First-principles data

| formula | space group | system | theory | theoretical direct gap Eg,dir [eV] |
|---|---|---|---|---|
| Br4I2K2Te | I4/m, No. 87 | -1.5% biaxial strain in the (001) plane | hybrid DFT (HSE06) | 2.725 |